{"formula": "VZnCd2Pb3", "sg": "C2/m, No. 12", "xc": "PBEsol", "remark": "not the ground state", "cell volume V [Å³]": 338.7, "number of formula units Z": 2}
{"formula": "ZrS2", "sg": "R-3m", "xc": "r2SCAN+D3(BJ)", "cell volume V (hexagonal axes) [Å³]": 209.4, "number of formula units Z": 3}
{"formula": "CaAuBi2", "sg": "P4/nmm, No. 129", "xc": "PBEsol", "cell volume V [Å³]": 207.0, "number of atoms in the cell": 8}
{"formula": "BaGd2PdO5", "sg": "P4/mbm, No. 127", "xc": "PBE", "cell volume V (Z = 2) [Å³]": 262.1, "volume per atom [Å³]": 14.56}